Calculations on BeS2C2N2 (space group C2) with LDA yield a unit-cell volume (14 atoms) of 244.3 Å³ and a volume per atom of 17.45 Å³.

Calculations on IrTa2 (space group I4/mmm) with PET-MAD-S 1.6 (machine-learned potential) yield a unit-cell volume (Z = 2) of 99.98 Å³.

Calculations on Au2Pt3 (space group P-3m1) with MS0 yield a unit-cell volume (5 atoms) of 77.50 Å³ and a volume per atom of 15.50 Å³.

With r2SCAN, we obtain for ZnCd4Se2Te3 (space group Cm) a unit-cell volume of 622.5 Å³ and a number of atoms in the cell of 20.

With r2SCAN+rVV10, we obtain for Ag3In (space group P63/mmc) a unit-cell volume of 143.7 Å³ and a number of atoms in the cell of 8.

Calculations on VSbO5 (space group P2/c) with r2SCAN+rVV10 yield a unit-cell volume of 301.6 Å³ and a number of atoms in the cell of 28.

Calculations on Sr2CaPt2 (space group P4/mbm) with r2SCAN yield a unit-cell volume (10 atoms) of 274.1 Å³.

Calculations on Cu4MnTh (space group F-43m) with r2SCAN yield a unit-cell volume of 372.7 Å³, a number of atoms in the cell of 24 and a volume per atom of 15.53 Å³.

Calculations on MoW3Se8 (space group P-6m2) with GFN1-xTB (tight binding) yield a unit-cell volume of 228.4 Å³, a number of formula units Z of 1 and a volume per atom of 19.04 Å³.

With PBE, we obtain for AlTaScC (space group P6_3mc) a unit-cell volume (Z = 2) of 125.4 Å³.

Calculations on Cu5AuAg2 (space group Imma) with MACE-MPA-0 (machine-learned potential) yield a unit-cell volume of 459.0 Å³ and a number of atoms in the cell of 32.

Calculations on Sn2VSSe5 (space group Cm) with PBE+D3(BJ) yield a unit-cell volume (Z = 2) of 424.1 Å³.

Calculations on Heusler MgNi2In (space group Fm-3m) with PBEsol yield a unit-cell volume (Z = 4) of 226.6 Å³.

With r2SCAN, we obtain for LaMn4Ga8 (space group I4/mmm) a unit-cell volume of 431.1 Å³ and a number of atoms in the cell of 26.

Calculations on HgAl2Se4 (space group C2) with PET-OMAD-S (machine-learned potential) yield a unit-cell volume (Z = 2) of 354.1 Å³.

Calculations on FeCo (space group Cmmm) with PBEsol yield a unit-cell volume of 44.15 Å³ and a number of formula units Z of 2.

With r2SCAN+rVV10, we obtain for W11Na4Si18 (space group I4/mmm) a unit-cell volume of 1029 Å³ and a number of formula units Z of 2.

Calculations on Al2Si2O7 (space group C2/c) with r2SCAN+rVV10 yield a unit-cell volume (Z = 4) of 458.9 Å³ and a volume per atom of 10.43 Å³.

Calculations on Pt7Pd5Sc2Mg2 (space group I-42m) with HSEsol yield a unit-cell volume (Z = 2) of 480.0 Å³ and a volume per atom of 15.00 Å³.

With r2SCAN, we obtain for MoTi4Sb (space group Cmmm) a unit-cell volume (12 atoms) of 205.2 Å³.

With r2SCAN, we obtain for Ni7Te4 (space group Immm) a unit-cell volume of 370.7 Å³ and a number of atoms in the cell of 22.

With PBEsol, we obtain for YRbS2 (space group R-3m) a unit-cell volume (hexagonal axes, Z = 3) of 316.7 Å³ and a volume per atom of 26.39 Å³.

Calculations on Pd4Si (space group Cmmm) with r2SCAN yield a unit-cell volume (Z = 2) of 151.5 Å³.

With r2SCAN+rVV10, we obtain for CdCaBaSb2 (space group Cmc2_1) a unit-cell volume (Z = 4) of 677.0 Å³ and a volume per atom of 33.85 Å³.

Calculations on Rb2TeBr4I2 (space group I4/m) with r2SCAN yield a unit-cell volume (Z = 2) of 702.5 Å³ and a volume per atom of 39.03 Å³.

With PBE, we obtain for Ti2CN (space group P4/mmm) a unit-cell volume (4 atoms) of 39.44 Å³.

Calculations on ordered Ta0.75Nb0.25Al (space group I4/mmm) with PBEsol yield a unit-cell volume (16 atoms) of 264.5 Å³.

With r2SCAN, we obtain for SnGaSbO6 (space group Cmmm) a unit-cell volume of 403.2 Å³ and a number of formula units Z of 4.

Calculations on WReS4 (space group P-6m2) with rev-vdW-DF2 yield a unit-cell volume (6 atoms) of 107.0 Å³.

Calculations on Pd3Ti (space group I4/mmm) with HSE06 yield a unit-cell volume of 118.2 Å³ and a number of atoms in the cell of 8.

With PET-OMat-S (machine-learned potential), we obtain for Al8PdIrFe6 (space group I4/mmm) a unit-cell volume of 397.8 Å³, a number of atoms in the cell of 32 and a volume per atom of 12.43 Å³.

Calculations on In4AuNiCa2 (space group Amm2) with PBEsol yield a unit-cell volume of 351.7 Å³ and a number of atoms in the cell of 16.